First-principles data

| crystal | symmetry | functional | result |
|---|---|---|---|
| Sc$_2$Hf$_5$N$_8$ | I4/mmm | r2SCAN meta-GGA | unit cell volume (Z = 2) 362.7 Å³ |
| TiNb2Si3Ge3 | C2 | SevenNet-l3i5 (machine-learned potential) | unit cell volume (Z = 2) 277.4 Å³; volume per atom 15.41 Å³ |
| Fe3CoNi2 | Pmmm | GGA-PBEsol | unit cell volume (6 atoms) 64.61 Å³ |
| Ac2O(CN2)2 | C2/c | GGA-PBE | unit cell volume 556.6 Å³; number of atoms in the cell 36 |
| YLiSe$_2$ | P$\bar{3}$m1 | r2SCAN meta-GGA | unit cell volume (Z = 1) 93.29 Å³; volume per atom 23.32 Å³ |
| Mg2Hg3Zn3Se8 | P3m1 | PET-OMAD-S+D3(BJ) (machine-learned potential) | unit cell volume 397.0 Å³; number of formula units Z 1 |
| LuNi2B2C | I4/mmm | B3LYP | unit cell volume (12 atoms) 128.4 Å³ |
| SrNiF$_6$ | R$\bar{3}$m | r2SCAN meta-GGA | unit cell volume (hexagonal axes, Z = 3) 289.7 Å³; volume per atom 12.07 Å³ |
| LaZn$_2$Ga$_2$ | I4/mmm | r2SCAN meta-GGA | unit cell volume (10 atoms) 194.8 Å³ |
| beta-Pd$_3$Mg | Pm$\bar{3}$m | revPBE | unit cell volume (Z = 1) 64.11 Å³ |
| Nb$_4$NiSi | P4/mcc | MACE-MPA-0 (machine-learned potential) | unit cell volume 195.7 Å³; number of formula units Z 2 |
| Fe$_3$Pt | Fm$\bar{3}$m | GGA-PBE | unit cell volume 209.6 Å³; number of formula units Z 4 |
| Pt$_3$Ni$_3$Zn$_2$ | Pmmm | r2SCAN meta-GGA | unit cell volume 104.5 Å³; number of atoms in the cell 8; volume per atom 13.07 Å³ |
| SrZn$_2$Ga$_3$ | P6/mmm | r2SCAN meta-GGA | unit cell volume (Z = 1) 117.1 Å³ |
| ScIn$_2$N$_3$ | P3m1 | r2SCAN meta-GGA | unit cell volume (24 atoms) 362.4 Å³ |
| SrIrIn$_2$ | Cmcm | PET-OMat-S (machine-learned potential) | unit cell volume 397.9 Å³; number of formula units Z 4 |
| RbTlSe | Pnma | r²SCAN+rVV10 | unit cell volume (Z = 4) 418.7 Å³ |
| InAlNSb | Pmm2 | GGA-PBEsol | unit cell volume (4 atoms) 82.61 Å³ |
| Au$_6$Pd$_2$Sn$_3$Sb | Pmm2 | GGA-PBEsol | unit cell volume (Z = 1) 259.8 Å³ |
| CdHgSeTe | P3m1 | Stillinger-Weber (force field) | unit cell volume 123.6 Å³; number of formula units Z 1 |
| Mg2Si | Fm-3m | r²SCANh | unit cell volume (Z = 4) 253.7 Å³; volume per atom 21.14 Å³ |
| HfPd$_5$ | Cmmm | r2SCAN meta-GGA | unit cell volume (12 atoms) 186.5 Å³ |
| Nb5Mn4Co | P4/mmm | PET-OMat-S (machine-learned potential) | unit cell volume 145.1 Å³; number of atoms in the cell 10 |
| Cu$_2$GaAlSe$_4$ | I$\bar{4}$ | GGA-PBEsol | unit cell volume (16 atoms) 342.0 Å³ |
| Na$_2$Si$_3$O$_7$ | Aem2 | r2SCAN meta-GGA | unit cell volume (Z = 4) 672.5 Å³; volume per atom 14.01 Å³ |
| KLaBiScO6 | Pc | r2SCAN meta-GGA | unit cell volume (Z = 2) 277.8 Å³ |
| MgHPO3·6H2O | R3 | r²SCAN+rVV10 | unit cell volume (hexagonal axes, Z = 3) 597.6 Å³ |
| In2Ga2As3Sb | Cmm2 | PET-OMat-S (machine-learned potential) | unit cell volume 452.1 Å³; number of formula units Z 2 |
| Ca$_2$Cu$_2$Zn$_{15}$ | R$\bar{3}$m | r2SCAN meta-GGA | unit cell volume (hexagonal axes, Z = 3) 883.5 Å³; volume per atom 15.50 Å³ |
| As<sub>4</sub>CoSc<sub>2</sub>Si | P-6m2 | PET-OMat-S (machine-learned potential) | unit cell volume (8 atoms) 190.4 Å³ |
| Zr$_3$Ag$_3$Cu$_2$ | P$\bar{6}$2m | GGA-PBEsol | unit cell volume (8 atoms) 141.4 Å³ |
| CuV$_2$N$_2$O$_{10}$ | P2$_1$/c | PBE+U | unit cell volume (Z = 2) 428.1 Å³; volume per atom 14.27 Å³ |